Calculated properties

Ge2SiSe6 [C2/c] | AMSET without the carriers' screening of phonons (r2SCAN's bands fitted to HSE06's, with spin-orbit coupling) | hole mobility at 600 K (AMSET) 3 cm² V⁻¹ s⁻¹ | AMSET-calculated p-type power factor maximized over carrier concentration at 600 K 3.4 μW/(cm K²) | Seebeck coefficient calculated with AMSET at 600 K and a hole concentration of 10¹⁹ cm⁻³ 466 μV K⁻¹ | ZT_max (p-type, T = 600 K, κph assumed) 0.19 | μh (AMSET, 600 K, second-best axis) 4 cm² V⁻¹ s⁻¹ | polar optical phonon scattering rate of holes in the pure crystal at 600 K 228.4 per ps
Cu2GaAlTe4 [I-4] | AMSET without the carriers' screening of phonons (r2SCAN's bands fitted to HSE06's, with spin-orbit coupling) | hole mobility at 600 K (AMSET) 91 cm² V⁻¹ s⁻¹ | AMSET-calculated p-type power factor maximized over carrier concentration at 600 K 26.4 μW/(cm K²) | Seebeck coefficient calculated with AMSET at 600 K and a hole concentration of 10¹⁹ cm⁻³ 358 μV K⁻¹ | ZT_max (p-type, T = 600 K, κph assumed) 0.89 | μh (AMSET, 600 K, second-best axis) 88 cm² V⁻¹ s⁻¹ | polar optical phonon scattering rate of holes in the pure crystal at 600 K 36.4 per ps
Y2Sc2Te2Se3S2 [P-1], temperature: 600, bands: hse06, carriers: holes, doping: 19 | AMSET without the carriers' screening of phonons (r2SCAN's bands fitted to HSE06's, with spin-orbit coupling) | hole mobility at 600 K (AMSET) 142 cm² V⁻¹ s⁻¹ | μh (AMSET, 600 K, second-best axis) 4 cm² V⁻¹ s⁻¹ | ratio of POP to total scattering rate for holes in the pristine crystal at T = 600 K 59 % | polar optical phonon scattering rate of holes in the pure crystal at 600 K 71.4 per ps | μh (p = 10¹⁹ cm⁻³, 600 K, AMSET) 123 cm² V⁻¹ s⁻¹ | p-type conductivity at p = 10¹⁹ cm⁻³ and 600 K (AMSET) 198 S/cm